First-principles data

compound  space group  case  functional  result
HfS1.259Se0.741  P-3m1  random alloy  hybrid DFT (HSE06)  calculated energy band gap 1.6 eV
YPt6Cu  P4/mmm  -  DFT (r2SCAN)  G 67.9 GPa; Young's modulus E 184 GPa; Poisson ratio 0.35; calculated density 17.3 g/cm^3; modulus of hydrostatic compression 209 GPa; universal elastic anisotropy index 0.47
PtCoSi  F-43m, #216  -  DFT (r2SCAN)  cell parameter a 5.467 Å
VTaN  P-3m1, #164  -  LAK  V/N 12 A^3/atom
AgLaAsF  P4/nmm, #129  -  DFT (r2SCAN)  conduction-band effective mass parallel to the ab plane 0.11 m_0; effective mass of electrons along the crystallographic c axis 1.2 m_0
AlIn3Mg4Ba2  P-4m2, #115  -  DFT (r2SCAN)  hyperbolic spectral bandwidth Δ(ħω) 0.00 eV; avg. Im ε_inter for λ from 800 to 2500 nm 24
stannite-type CZTS  -  V_Zn[0], under zinc-rich conditions  DFT (r2SCAN)  E_form 2.1 eV
CsHgRhCl6  P312  -  hybrid DFT (HSE06)  calculated E_g (direct) 3.65 eV; calculated band gap including spin-orbit coupling 3.58 eV; calculated SOC-corrected minimum direct gap 3.58 eV
Fe2Al  P-3m1  -  DFT-PBEsol  net magnetization 1.4 μ_B/atom
La2N2S  C2/c, #15  -  DFT (r2SCAN)  second-order elastic constant C11 158 GPa; second-order elastic constant C12 62.2 GPa; second-order elastic constant C13 59.3 GPa; second-order elastic constant C22 155 GPa; second-order elastic constant C23 46.1 GPa; second-order elastic constant C33 178 GPa
Nb2WZrN4  P3m1, #156  -  hybrid DFT (HSE06)  ΔE_f -1.0 eV atom⁻¹
ScCo2CsCl8  C2/m, #12  -  hybrid DFT (HSE06)  calculated energy band gap 4.2 eV